Calculated properties

zinc-blende AlP by GGA-PBEsol => harmonic mean of the directional hole effective masses 0.341 m_0, modulus of rigidity (Hill average) 45.79 GPa, Young's modulus (Voigt–Reuss–Hill average) 116.9 GPa, elastic tensor component C11 128.0 GPa, elastic tensor component C12 66.39 GPa, elastic tensor component C44 59.70 GPa
GaInLu₂O₆ [P-6m2] by GGA-PBE => harmonic mean of the directional hole effective masses 1.188 m_0, modulus of rigidity (Hill average) 66.05 GPa, Young's modulus (Voigt–Reuss–Hill average) 174.0 GPa, elastic tensor component C11 245.5 GPa, elastic tensor component C12 124.8 GPa
B₂PSb [P-4m2], at 6 GPa by GGA-PBEsol => harmonic mean of the directional hole effective masses 0.238 m_0
Al₇As₄Sb₃ [R3m], -3% biaxial strain in the (0001) plane by GGA-PBE => harmonic mean of the directional hole effective masses 0.263 m_0, strain energy per atom 20.08 meV per atom, ⟨σ_∥⟩ (tension positive) -4.219 GPa
CdIn₂Te₄ [I-4], on the lattice of CdGa2Te4 by LDA => harmonic mean of the directional hole effective masses 0.128 m_0
Al₂GaN₃ [I4/mmm], +3% uniaxial strain along [100], other dimensions held by GGA-PBE (remark: doubtful) => harmonic mean of the directional hole effective masses 0.551 m_0
MgSe₂Zn [R-3m], +3.38% shear strain between [11-20] and [0001] by GGA-PBEsol (remark: doubtful) => harmonic mean of the directional hole effective masses 0.508 m_0
GeMgN₂ [R-3m] by GGA-PBEsol => harmonic mean of the directional hole effective masses 0.693 m_0, modulus of rigidity (Hill average) 152.9 GPa, Young's modulus (Voigt–Reuss–Hill average) 365.2 GPa, elastic tensor component C11 456.5 GPa, elastic tensor component C12 115.0 GPa
tetragonal rutile O₂Sn by AM05 => harmonic mean of the directional hole effective masses 1.405 m_0
Cl₆CsLi₄Rb [C2/m], +0.5% biaxial strain in the (001) plane by GGA-PBE => harmonic mean of the directional hole effective masses 1.287 m_0, strain energy per atom 0.101 meV per atom, ⟨σ_∥⟩ (tension positive) 0.227 GPa
antifluorite Rb₂S, +0.8% biaxial strain in the (001) plane by MS2 (remark: doubtful) => harmonic mean of the directional hole effective masses 3.439 m_0
B1 ClNa by LDA => harmonic mean of the directional hole effective masses 1.194 m_0
O₄ScTa [P-4m2], at 5 GPa by GGA-PBEsol => harmonic mean of the directional hole effective masses 1.143 m_0
F₆NaRb₂Rh [Fm-3m], on the lattice of K2NaRhF6 by vdW-DF-cx (remark: doubtful) => harmonic mean of the directional hole effective masses 6.329 m_0
ScOBiS2 [P4/nmm] by PBE+D3(BJ)-ATM => harmonic mean of the directional hole effective masses 0.198 m_0
GeHfO₄ [Cmmm] by PW91 => harmonic mean of the directional hole effective masses 1.739 m_0